Computed values

[r2SCAN with spin-orbit coupling] Na4HgSb2 (R-3m): r2SCAN spin splitting at the valence band maximum = 0.000 meV, Rashba parameter at the VBM (r2SCAN) = 0.00 eV Å, r2SCAN spin splitting at the conduction band minimum = 0.000 meV, Rashba parameter at the conduction band minimum (r2SCAN) = 0.00 eV Å, valley splitting Δ_v of the valence band edge at the r²SCAN level = 0.000 meV
[r2SCAN with spin-orbit coupling] NaBiS₂ (P4/nmm, No. 129): r2SCAN spin splitting at the valence band maximum = 0.000 meV, Rashba parameter at the VBM (r2SCAN) = 0.00 eV Å, r2SCAN spin splitting at the conduction band minimum = 0.000 meV, Rashba parameter at the conduction band minimum (r2SCAN) = 0.00 eV Å, valley splitting Δ_v of the valence band edge at the r²SCAN level = 0.000 meV
[r2SCAN with spin-orbit coupling] RaThBr₆ (C2/m, No. 12): r2SCAN spin splitting at the valence band maximum = 0.000 meV, Rashba parameter at the VBM (r2SCAN) = 0.00 eV Å, r2SCAN spin splitting at the conduction band minimum = 0.000 meV, Rashba parameter at the conduction band minimum (r2SCAN) = 0.00 eV Å, valley splitting Δ_v of the valence band edge at the r²SCAN level = 0.000 meV
[r2SCAN with spin-orbit coupling] K₂GaAlTe₄ (I4̄2m, No. 121): r2SCAN spin splitting at the valence band maximum = 0.000 meV, Rashba parameter at the VBM (r2SCAN) = 0.00 eV Å, r2SCAN spin splitting at the conduction band minimum = 0.000 meV, Rashba parameter at the conduction band minimum (r2SCAN) = 0.01 eV Å, valley splitting Δ_v of the valence band edge at the r²SCAN level = 0.000 meV
[r2SCAN with spin-orbit coupling] CdS (P3m1): r2SCAN spin splitting at the valence band maximum = 0.000 meV, Rashba parameter at the VBM (r2SCAN) = 0.03 eV Å, r2SCAN spin splitting at the conduction band minimum = 0.000 meV, Rashba parameter at the conduction band minimum (r2SCAN) = 0.04 eV Å, valley splitting Δ_v of the valence band edge at the r²SCAN level = 0.000 meV
[r2SCAN with spin-orbit coupling] MgIn2Te4 (I-42m): r2SCAN spin splitting at the valence band maximum = 1 meV, Rashba parameter at the VBM (r2SCAN) = 0.18 eV Å, r2SCAN spin splitting at the conduction band minimum = 2 meV, Rashba parameter at the conduction band minimum (r2SCAN) = 0.25 eV Å, uniaxial spin fraction at the CB edge (r2SCAN) = 50 %
[r2SCAN with spin-orbit coupling] KHgI (P4/nmm, No. 129): r2SCAN spin splitting at the valence band maximum = 0.000 meV, Rashba parameter at the VBM (r2SCAN) = 0.00 eV Å, r2SCAN spin splitting at the conduction band minimum = 0.000 meV, Rashba parameter at the conduction band minimum (r2SCAN) = 0.00 eV Å, valley splitting Δ_v of the valence band edge at the r²SCAN level = 0.000 meV
[r2SCAN with spin-orbit coupling] CdPt(BO₃)₂ (R3̄, No. 148): r2SCAN spin splitting at the valence band maximum = 0.000 meV, Rashba parameter at the VBM (r2SCAN) = 0.00 eV Å, r2SCAN spin splitting at the conduction band minimum = 0.000 meV, Rashba parameter at the conduction band minimum (r2SCAN) = 0.00 eV Å, valley splitting Δ_v of the valence band edge at the r²SCAN level = 0.000 meV
[r2SCAN with spin-orbit coupling] Si₃AsP₂Cl₃ (P31m, No. 157): r2SCAN spin splitting at the valence band maximum = 13 meV, Rashba parameter at the VBM (r2SCAN) = 0.25 eV Å, single-axis spin fraction at the valence band edge in r²SCAN = 50 %, r2SCAN spin splitting at the conduction band minimum = 5 meV, valley splitting Δ_v of the valence band edge at the r²SCAN level = 0.000 meV
[r2SCAN with spin-orbit coupling] YAgS2 (P-3m1): r2SCAN spin splitting at the valence band maximum = 0.000 meV, Rashba parameter at the VBM (r2SCAN) = 0.00 eV Å, r2SCAN spin splitting at the conduction band minimum = 0.000 meV, Rashba parameter at the conduction band minimum (r2SCAN) = 0.00 eV Å, valley splitting Δ_v of the valence band edge at the r²SCAN level = 0.000 meV
[r2SCAN with spin-orbit coupling] PtI₂ (P2₁/c, No. 14): r2SCAN spin splitting at the valence band maximum = 0.000 meV, Rashba parameter at the VBM (r2SCAN) = 0.00 eV Å, r2SCAN spin splitting at the conduction band minimum = 0.000 meV, Rashba parameter at the conduction band minimum (r2SCAN) = 0.00 eV Å, valley splitting Δ_v of the valence band edge at the r²SCAN level = 0.000 meV
[r2SCAN with spin-orbit coupling] W₂Se₃S (P6̄m2, No. 187): r2SCAN spin splitting at the valence band maximum = 463 meV, r2SCAN spin splitting at the conduction band minimum = 62 meV, valley splitting Δ_v of the valence band edge at the r²SCAN level = 463 meV